Computed values

Formula	Symmetry	Case	Functional	Surface energy [J/m2]
(11-20) C$_2$InSc$_4$Sn surface	No. 187	t$_{film}$ = 6.6 Å	SevenNet-0 (machine-learned potential)	1.2